Simulation summary

crystal  space group  system  method  remark  result
ordered Mg0.75Zn0.25O  Pmmm  under biaxial strain of +2.4% in the (001) plane  DFT (PBEsol)  -  lowest ω_opt(Γ) (< 0 if imaginary) 150.3 cm^-1; lattice thermal conductivity at 300 K, averaged over x, y and z 12.37 W/mK; Tr(κL)/3 at 300 K with zero isotopic mass variance 12.63 W/mK
FeTe2Zr  Pmna  -  r2SCAN+rVV10  -  number of 5p electrons per tellurium atom in filled states 4.4; Te 5p-band center vs. EF (occupied states) -3.55 eV
CaCuO7P2  P21/c  -  DFT (LDA)  -  ΔEf -2.50 eV atom⁻¹
CuS2Y  Pnma  interstitial yttrium (Y_i)  r2SCAN with HSE06 band edges  -  no-phonon line energy for hole trapping by the defect in charge state +2 1.61 eV; reorganization energy for hole capture by the q = +2 defect 0.31 eV; mean phonon energy of the q → q + 1 hole-capture transition with q = +2 27 meV; lower bound on the electron–phonon coupling strength (Huang–Rhys S) for hole capture at defect charge +2 11.6; classical hole capture barrier from the configuration coordinate diagram (initial charge +2) 1.35 eV; PL band maximum ħω_max for radiative capture of a VBM hole in charge state +2 1.30 eV
Bi3SbTe6  R3m  -  r2SCAN+rVV10  -  cell volume per atom 34.7 A^3/atom
A15 PdV3  -  niobium-on-palladium substitution (Nb_Pd), substituted fraction x = 1/8  mBEEF  doubtful: it includes the strain energy of another functional's geometry  substitutional energy 0.71 eV
PdTe2–ML BiOBr interface  -  -  r2SCAN+rVV10 with HSE06 band edges  this method failed a lab check: a barrier's change between two contacts, against spectra  p-type Schottky barrier height 3.179 eV
NdRb3S6Tb2  C2/m  -  r2SCAN+rVV10 shifted to the HSE06 gap  -  n(589 nm, E ⊥ ab) 2.18; index of refraction along a at a wavelength of 589 nm 2.30; refractive index for 589 nm light polarised parallel to the b-axis 2.30
Ga4Ir4Sr3  I-43m  -  PBEsol + SOC  -  relative increase in electrical resistivity with temperature at 300 K 0.35 % per K; electrical resistivity at 77 K 22 uOhm cm; resistivity of a 8 nm nanowire along the most favorable of the three axes at 300 K 160 uOhm cm; current-weighted electron mean free path at 300 K 3.0 nm; Drude lifetime τD at T = 300 K 9.2 fs; electron thermal conductivity ke at 300 K (WF law) 6.3 W/mK
Ag3S8TiY3  R-3m  -  r2SCAN shifted to the HSE06 gap  -  computed energy difference ΔE (absorption onset minus band gap) 0.27 eV; absorption threshold for vertical transitions at α = 10 μm⁻¹ 2.24 eV; direct absorption coefficient at 589 nm 3.8 per μm; theoretical maximum power conversion efficiency of a 0.5 μm thick solar cell from direct absorption 19.8 %
Ba2Bi3CaPd4  P-4m2  -  r2SCAN+rVV10  -  number of 5p electrons per barium atom in filled states 6.0; Ba 5p-band center vs. EF (occupied states) -13.77 eV; number of 4d electrons per palladium atom in filled states 9.5; Pd 4d-band center vs. EF (occupied states) -2.90 eV; number of 6s electrons per bismuth atom in filled states 1.8; Bi 6s-band center vs. EF (occupied states) -11.15 eV
Al3Ca5  I4/mcm  -  DFT (r2SCAN)  -  ΔEf -0.20 eV atom⁻¹
Ag3Ni3TeO8  C2/m  -  r2SCAN+U  -  D(EF) with spin-orbit interaction 0.22 per eV per atom
Ba2Cd2O2TeSe  P3m1  at 300 K  r2SCAN+rVV10  -  phonon thermal conductivity (κph) 2.7 W/mK; lattice thermal conductivity without isotope scattering 2.8 W/mK; κ_lat (grain size 100 nm) 1.9 W/mK; lattice contribution to the thermal diffusivity 1.9 mm²/s; CV 1.47 MJ/(m³ K); heat-capacity-weighted anharmonic phonon linewidth as a percentage of frequency 1.8
Mg2Cd3S4Te  I-4m2  Au substituting for Cd (next to 4 S), 1 in 15  DFT (PBEsol)  -  substitutional energy 2.34 eV
melt-quenched amorphous Si24.4Al14.3O43.5N17.8  -  -  r2SCAN+rVV10  a learned potential made the glass  mass density (ρ) 2.785 g/cm³; E-modulus 136 GPa; mean cation coordination number 4.11; average bond length 1.731 Å; energy of formation from the elements -2.42 eV atom⁻¹
InPd9Sb2  P4/mmm  -  DFT (r2SCAN)  -  perceptual lightness L* 85; CIELAB a* 0.00; b* 1; CIELAB chroma C* 1
DyFeTc  Imma  -  DFT (r2SCAN)  -  calculated density 10.03 g/cm³; signed distance to the hull of all other phases (positive above) 14 meV atom⁻¹; electronic density of states at the Fermi level N(EF) 0.76 per eV per atom
In2NTi2  R-3m  -  DFT (r2SCAN)  -  Ti RMS displacement per axis at 0 K 0.040 Å; In RMS displacement per axis at 0 K 0.039 Å; N RMS displacement per axis at 0 K 0.052 Å
CdMg2Se4Zn  I-42m  fluorine-on-selenium substitution (F_Se), in the growth limit that most favours this defect  r2SCAN+rVV10 with HSE06 band edges  -  formation energy with the Fermi level at midgap 1.18 eV
junction between In0.125Al0.875As and Si0.125Ge0.875 grown on Ge(110)  -  -  HSE06 + SOC  -  band offset VBM(In0.125Al0.875As) − VBM(Si0.125Ge0.875) -0.982 eV; computed Eg(In0.125Al0.875As) 1.811 eV; computed Eg(Si0.125Ge0.875) 0.767 eV
In5SnAs3Te  P1  -  r2SCAN+rVV10  -  phonon mean free path at 50% cumulative lattice thermal conductivity at 300 K (BTE, r2SCAN) 173.6 nm; proportion of heat-carrying phonon scattering due to four-phonon interactions in an r2SCAN BTE calculation at 300 K 16.7 %
BiSc6O12  R-3  -  DFT (r2SCAN)  without LO-TO splitting  highest optical phonon frequency at Γ 659 cm^-1
CuInHfS3  Cmcm  -  DFT (r2SCAN)  -  shear modulus 25.3 GPa; E-modulus 63.5 GPa; negative ratio of transverse to axial strain 0.26; calculated density 5.98 g/cm³; bulk modulus 39.7 GPa; Ranganathan–Ostoja-Starzewski anisotropy index 2.5
In2Se6Zn3  R3  uniaxially strained by +2.25% along [11-20]  hybrid DFT (HSE06)  -  cell volume per atom 26.3 A^3/atom
NiCdF6  R-3  +2% uniaxial strain along [0001], other dimensions held  HSE06+BSE  -  excitation energy of the lowest-lying bright excitonic state 2.949 eV
C8H20I4N4Zn  P-1  -  r2SCAN+rVV10  -  ⟨q_Bader⟩(N) -1.14 e; ⟨q_Bader⟩(H) 0.11 e; ⟨q_Bader⟩(Zn) 1.10 e; ⟨q_Bader⟩(C) 0.32 e; ⟨q_Bader⟩(I) -0.33 e
CoSiZr  Cmcm  -  DFT (r2SCAN)  -  cell volume per atom 14.7 A^3/atom
COZr4  P2/m  (100) slab, 2 Zr termination above CO  DFT (r2SCAN)  -  shift of the outer Zr atoms toward the vacuum, relative to the slab midplane -0.06 Å
SrMg2N2(0001) covered by Bi2GeTe4(0001)  -  -  r2SCAN+rVV10  -  work of separation W_sep 0.507 J/m^2; smallest cross-interface atomic separation 2.91 Å; interfacial dipole shift 0.823 eV
LiBaTaS4  P21/m  -  r2SCAN+rVV10 shifted to the HSE06 gap  -  index of refraction at 30° to the a-axis for a wavelength of 589 nm 2.39; refractive index for 589 nm light polarised parallel to the b-axis 2.44; refractive index (589 nm, 46° from c) 2.52
AgF6ScZn  P-31c  -  DFT (r2SCAN)  -  principal EFG component Vzz at the Sc site 1.98 ×10²¹ V/m²; scandium electric field gradient (EFG) asymmetry parameter 0.00; absolute value of eQV_zz/h at the scandium nucleus 10.6 MHz; frequency of the uppermost Sc NQR line 2.26 MHz; principal EFG component Vzz at the F site -4.63 ×10²¹ V/m²; fluorine electric field gradient (EFG) asymmetry parameter 0.61